Sc2HfGe4Se9 [P-1, #2] by r2SCAN+rVV10 → formation enthalpy -1.0 eV/atom
RbUV2O8 [P-3m1, #164] by r2SCAN+U → formation enthalpy -2.7 eV/atom
HgP [R-3m, #166] by r2SCAN+rVV10 → formation enthalpy 0.0 eV/atom
TiV3Se8 [R-3m, #166] by r2SCAN+rVV10 → formation enthalpy -1.0 eV/atom
Sr2Ir3PdSb4 [P-4m2, #115] by r2SCAN meta-GGA → formation enthalpy -0.7 eV/atom
La2IrPd3Ge4 [P-4m2, #115] by r2SCAN meta-GGA → formation enthalpy -0.9 eV/atom
ThFe4Sb12 [Im-3] by r2SCAN meta-GGA → formation enthalpy -0.1 eV/atom
CdHfN2 [R-3m] by r2SCAN meta-GGA → formation enthalpy -1.0 eV/atom
Ba7SnW16O48 [Cm, #8] by r2SCAN+U → formation enthalpy -2.4 eV/atom
Ca4In5Ga2 [P2/m, #10] by r2SCAN meta-GGA → formation enthalpy -0.5 eV/atom
BaLa3Mn4O12 [Pmm2, #25] by r2SCAN+U → formation enthalpy -2.9 eV/atom
Ca2AgAuSb2 [Pm, #6] by r2SCAN+rVV10 → formation enthalpy -0.8 eV/atom
Mn4Fe2GeSi [P-4m2] by GGA-PBEsol (remark: doubtful) → formation enthalpy -0.3 eV/atom
BiGaCl4 [C2/c, #15] by r2SCAN+rVV10 → formation enthalpy -1.0 eV/atom
LaIn3 [Pm-3m, #221] by GGA-PBE → formation enthalpy -0.5 eV/atom [expt.: formation enthalpy = -49.94 kcal/mol (AuCu3 type, 298 K, DTA)]
TiSn2Pt2Se10 [C2/m] by rev-vdW-DF2 → formation enthalpy -0.5 eV/atom
BiUTe [P4/nmm, #129] by r2SCAN+rVV10 → formation enthalpy -0.8 eV/atom
Ca2Ni2Sn [Immm, #71] by r2SCAN meta-GGA → formation enthalpy -0.4 eV/atom
UCo4Ga [F-43m, #216] by HSE06 hybrid DFT → formation enthalpy 0.3 eV/atom
Ta2Ni9Zn [P4/mmm, #123] by r2SCAN meta-GGA → formation enthalpy -0.3 eV/atom
CaCu2SiSe4 [I222, #23] by PBEsol+D3(BJ) → formation enthalpy -0.6 eV/atom
Ba2Sb [I4/mmm, #139] by r2SCAN+rVV10 → formation enthalpy -1.1 eV/atom
Cu2InGaSeS3 [Cm, #8] by HSE06 hybrid DFT → formation enthalpy -0.7 eV/atom
Al3BN2P2 [Pm] by N12 → formation enthalpy -0.6 eV/atom
ZrNi4Al3 [R-3m, #166] by r2SCAN meta-GGA → formation enthalpy -0.6 eV/atom
In4AlP3Sb2 [Imm2, #44] by HSE06 hybrid DFT → formation enthalpy -0.3 eV/atom
EuGdAl3O7 [P21, #4] by r2SCAN meta-GGA → formation enthalpy -3.4 eV/atom
Li2GaMnSe4 [P2/m, #10] by r2SCAN meta-GGA → formation enthalpy -1.0 eV/atom
Ba4MnP4 [P42/nmc, #137] by r2SCAN+rVV10 → formation enthalpy -1.1 eV/atom
KHgF4 [I4/mcm, #140] by r2SCAN meta-GGA → formation enthalpy -1.9 eV/atom
LiZr2N3 [Cmcm, #63] by HSE06 hybrid DFT → formation enthalpy -1.5 eV/atom
Zr2Pt2Au [P4/mbm, #127] by r2SCAN meta-GGA → formation enthalpy -1.0 eV/atom